Computed values

1. AgMg4Sr(112) (space group Cmcm, orthorhombic): r²SCAN surface energy 0.65 J m⁻²
2. α-MoMnO4(110) (space group C2/m, monoclinic): r²SCAN surface energy 0.26 J m⁻²
3. CaB2C16(001) (space group C2/m, monoclinic): r²SCAN surface energy 0.43 J m⁻²
4. Ta3ScO9(10-2) (space group P21/m, monoclinic): r²SCAN surface energy 0.87 J m⁻²
5. Sm2C2Te(31-1) (space group C2/c, monoclinic): r²SCAN surface energy 0.58 J m⁻²
6. TiBi2O5(001) (space group Pnma, orthorhombic), top layer Bi, then O and O: r²SCAN surface energy 0.37 J m⁻²
7. Fe3La2CaC6(100) (space group Amm2, orthorhombic): r²SCAN surface energy 1.40 J m⁻²
8. MgAs2(100) (space group I4122, tetragonal): r2SCAN+rVV10 surface energy 0.81 J m⁻²
9. TaIr7 (space group P-6m2), (20-21) surface: r²SCAN surface energy 2.87 J m⁻²
10. WMn2Ba3O9(10-11) (space group P-3m1, trigonal), top layer a half-occupied layer of BaO, then MnO2: r²SCAN surface energy 1.04 J m⁻²
11. Rh2CoSe4(20-1) (space group C2/m, monoclinic), top layer Se, then Rh, Se and Co: r²SCAN surface energy 0.50 J m⁻²
12. Pd7Se2(10-2) (space group P21/c, monoclinic): r²SCAN surface energy 0.91 J m⁻²